At the DFT (r2SCAN) level, Hf2WPt (Fm-3m) shows a volume of the unit cell (Z = 4) of 286.7 Å³.